Calculated properties

Crystal	Symmetry	System	Theory	Remark	Result
strontium zirconium oxide Sr4Zr3O10	I4/mmm, tetragonal	holes in the valence band	r2SCAN+SOC	-	highest power factor over relaxation time (300 K) 13 ×10¹⁰ W/(m K² s); highest power factor over relaxation time (600 K) 27 ×10¹⁰ W/(m K² s); highest power factor over relaxation time (900 K) 36 ×10¹⁰ W/(m K² s)
AgAsS	Pnma, orthorhombic	conduction electrons	HSE06+SOC	-	highest power factor over relaxation time (300 K) 14 ×10¹⁰ W/(m K² s); highest power factor over relaxation time (600 K) 38 ×10¹⁰ W/(m K² s); highest power factor over relaxation time (900 K) 59 ×10¹⁰ W/(m K² s)
HgGa4As4S	R3m	electrons	r2SCAN+SOC	The undoped crystal's own electrons and holes change the coefficient by 10 μV/K or more up to 10¹⁸ per cm³ at 900 K, and the second set's often at heavier doping and lower temperature too. Those values hang on the gap, and on giving electrons and holes the same relaxation time. r2SCAN usually makes a gap too narrow. HSE06 gives these bands a gap of 1.01 eV	highest power factor over relaxation time (with a coefficient of at least 100 microvolt per K, 900 K) 4.6 ×10¹⁰ W/(m K² s)
monoclinic scandium oxyfluoride	P21/c, monoclinic	conduction electrons	r2SCAN+SOC	-	highest power factor over relaxation time (300 K) 16 ×10¹⁰ W/(m K² s); highest power factor over relaxation time (600 K) 29 ×10¹⁰ W/(m K² s); highest power factor over relaxation time (900 K) 32 ×10¹⁰ W/(m K² s)
SnGeSi2	I-42d	electrons	HSE06+SOC	-	highest power factor over relaxation time (300 K) 20 ×10¹⁰ W/(m K² s); highest power factor over relaxation time (600 K) 73 ×10¹⁰ W/(m K² s); highest power factor over relaxation time (900 K) 140 ×10¹⁰ W/(m K² s)
Al2O3	C2/m	holes	r2SCAN+SOC	-	highest power factor over relaxation time (300 K) 15 ×10¹⁰ W/(m K² s); highest power factor over relaxation time (600 K) 21 ×10¹⁰ W/(m K² s); highest power factor over relaxation time (900 K) 22 ×10¹⁰ W/(m K² s)
yttrium indium tungsten oxide YInWO6	P42nm, tetragonal	conduction electrons	r2SCAN+SOC	-	highest power factor over relaxation time (300 K) 10 ×10¹⁰ W/(m K² s); highest power factor over relaxation time (600 K) 16 ×10¹⁰ W/(m K² s); highest power factor over relaxation time (900 K) 17 ×10¹⁰ W/(m K² s)
calcium tin oxide Ca3Sn2O7	Cmcm, orthorhombic	holes in the valence band	r2SCAN+SOC	-	highest power factor over relaxation time (300 K) 7.9 ×10¹⁰ W/(m K² s); highest power factor over relaxation time (600 K) 15 ×10¹⁰ W/(m K² s); highest power factor over relaxation time (900 K) 19 ×10¹⁰ W/(m K² s)
AlSiP	R3m, rhombohedral	conduction electrons	HSE06+SOC	-	highest power factor over relaxation time (300 K) 27 ×10¹⁰ W/(m K² s); highest power factor over relaxation time (600 K) 65 ×10¹⁰ W/(m K² s); highest power factor over relaxation time (900 K) 98 ×10¹⁰ W/(m K² s)
Ba2S3	I41md	holes	HSE06+SOC	-	highest power factor over relaxation time (300 K) 14 ×10¹⁰ W/(m K² s); highest power factor over relaxation time (600 K) 23 ×10¹⁰ W/(m K² s); highest power factor over relaxation time (900 K) 26 ×10¹⁰ W/(m K² s)
WO3	P-421m	holes	r2SCAN+SOC	-	highest power factor over relaxation time (300 K) 16 ×10¹⁰ W/(m K² s); highest power factor over relaxation time (600 K) 42 ×10¹⁰ W/(m K² s); highest power factor over relaxation time (900 K) 73 ×10¹⁰ W/(m K² s)
potassium lanthanum palladium oxide KLaPdO3	C2/m, monoclinic	holes in the valence band	r2SCAN+SOC	The undoped crystal's own electrons and holes change the coefficient by 10 μV/K or more up to 10¹⁹ per cm³ at 600 K and up to 10²⁰ at 900 K, and the second set's often at heavier doping and lower temperature too. Those values, of which some even have their sign reversed, hang on the gap, and on giving electrons and holes the same relaxation time. r2SCAN usually makes a gap too narrow. HSE06 gives these bands a gap of 2.19 eV	highest power factor over relaxation time (300 K) 13 ×10¹⁰ W/(m K² s); highest power factor over relaxation time (600 K) 26 ×10¹⁰ W/(m K² s); highest power factor over relaxation time (900 K) 34 ×10¹⁰ W/(m K² s)
thallium tantalum selenide (Tl3TaSe4)	I-43m, cubic	holes in the valence band	r2SCAN+SOC	-	highest power factor over relaxation time (300 K) 30 ×10¹⁰ W/(m K² s); highest power factor over relaxation time (600 K) 51 ×10¹⁰ W/(m K² s); highest power factor over relaxation time (900 K) 63 ×10¹⁰ W/(m K² s)
sodium borohydride (NaBH4)	P42/nmc, tetragonal	conduction electrons	HSE06+SOC	-	highest power factor over relaxation time (with a coefficient of at least 100 microvolt per K, 300 K) 13 ×10¹⁰ W/(m K² s)
PtGeO4	C2/m, monoclinic	holes in the valence band	HSE06+SOC	-	highest power factor over relaxation time (300 K) 21 ×10¹⁰ W/(m K² s); highest power factor over relaxation time (600 K) 44 ×10¹⁰ W/(m K² s); highest power factor over relaxation time (900 K) 51 ×10¹⁰ W/(m K² s)
Bi2TeO6	Cmce, orthorhombic	conduction electrons	HSE06+SOC	-	highest power factor over relaxation time (with a coefficient of at least 100 microvolt per K, 600 K) 7.0 ×10¹⁰ W/(m K² s); highest power factor over relaxation time (with a coefficient of at least 100 microvolt per K, 900 K) 13 ×10¹⁰ W/(m K² s)
strontium palladium zirconium oxide Sr2PdZrO6	P21/c, monoclinic	conduction electrons	r2SCAN+SOC	-	highest power factor over relaxation time (300 K) 36 ×10¹⁰ W/(m K² s); highest power factor over relaxation time (600 K) 66 ×10¹⁰ W/(m K² s); highest power factor over relaxation time (900 K) 90 ×10¹⁰ W/(m K² s)
C6H4CuN5	P-1, triclinic	conduction electrons	HSE06+SOC	The electrons are so heavy that they may hop rather than move in bands, which the calculation assumes	highest power factor over relaxation time (300 K) 5.9 ×10¹⁰ W/(m K² s); highest power factor over relaxation time (600 K) 6.6 ×10¹⁰ W/(m K² s); highest power factor over relaxation time (900 K) 7.2 ×10¹⁰ W/(m K² s)
calcium bismuth fluoride Ca2BiF	P21/c, monoclinic	holes in the valence band	r2SCAN+SOC	The undoped crystal's own electrons and holes change the coefficient by 10 μV/K or more up to 10¹⁸ per cm³ at 900 K, and the second set's often at heavier doping and lower temperature too. Those values hang on the gap, and on giving electrons and holes the same relaxation time. r2SCAN usually makes a gap too narrow	highest power factor over relaxation time (300 K) 5.1 ×10¹⁰ W/(m K² s); highest power factor over relaxation time (600 K) 11 ×10¹⁰ W/(m K² s); highest power factor over relaxation time (900 K) 21 ×10¹⁰ W/(m K² s)
Sr3BN3	P4/mmm, tetragonal	holes in the valence band	HSE06+SOC	-	highest power factor over relaxation time (300 K) 10 ×10¹⁰ W/(m K² s); highest power factor over relaxation time (600 K) 24 ×10¹⁰ W/(m K² s); highest power factor over relaxation time (900 K) 35 ×10¹⁰ W/(m K² s)
scandium tantalum sulfide ScTaS4	P2/m, monoclinic	holes in the valence band	r2SCAN+SOC	The undoped crystal's own electrons and holes change the coefficient by 10 μV/K or more up to 10¹⁸ per cm³ at 300 K, up to 10¹⁹ at 600 K and up to 10²⁰ at 900 K, and the second set's often at heavier doping and lower temperature too. Those values, of which some even have their sign reversed, hang on the gap, and on giving electrons and holes the same relaxation time. r2SCAN usually makes a gap too narrow. HSE06 gives these bands a gap of 0.70 eV	highest power factor over relaxation time (300 K) 14 ×10¹⁰ W/(m K² s); highest power factor over relaxation time (600 K) 34 ×10¹⁰ W/(m K² s); highest power factor over relaxation time (900 K) 59 ×10¹⁰ W/(m K² s)
6H-barium titanate	-	conduction electrons	r2SCAN+SOC	-	highest power factor over relaxation time (900 K) 40 ×10¹⁰ W/(m K² s)
lanthanum zinc germanide La2Zn6Ge3	P-62m, hexagonal	conduction electrons	r2SCAN+SOC	The undoped crystal's own electrons and holes change the coefficient by 10 μV/K or more up to 10²¹ per cm³ at 300 K, up to 10²¹ at 600 K and up to 10²¹ at 900 K, and the second set's often at heavier doping and lower temperature too. Those values hang on the overlap, and on giving electrons and holes the same relaxation time. r2SCAN can close a real gap. HSE06 gives these bands no gap	highest power factor over relaxation time (300 K) 7.0 ×10¹⁰ W/(m K² s); highest power factor over relaxation time (600 K) 15 ×10¹⁰ W/(m K² s); highest power factor over relaxation time (900 K) 19 ×10¹⁰ W/(m K² s)
bismuth zinc oxide Bi2ZnO4	C2/m, monoclinic	holes in the valence band	r2SCAN+SOC	-	highest power factor over relaxation time (with a coefficient of at least 100 microvolt per K, 300 K) 4.2 ×10¹⁰ W/(m K² s)